Simulation summary

r2SCAN+rVV10 run on ClF5NRe (space group P21/m, monoclinic) finished: shortest N–Cl bond length = 1.57 Å, shortest Re–N bond length = 1.73 Å, shortest Re–F bond length = 1.85 Å
r2SCAN+rVV10 run on Ca2LaPaSe6 (space group R3) finished: shortest Pa–Se bond length = 2.77 Å, shortest Ca–Se bond length = 2.89 Å, shortest La–Se bond length = 2.94 Å
DFT (r2SCAN) run on Cr2MgMnSe6 (space group R3, rhombohedral) finished: shortest Cr–Se bond length = 2.51 Å, shortest Mn–Se bond length = 2.51 Å, shortest Mg–Se bond length = 2.60 Å
r2SCAN+rVV10 run on Cd2Na3Se6U (space group C2/m, monoclinic) finished: shortest U–Se bond length = 2.77 Å, shortest Cd–Se bond length = 2.83 Å, shortest Na–Se bond length = 2.95 Å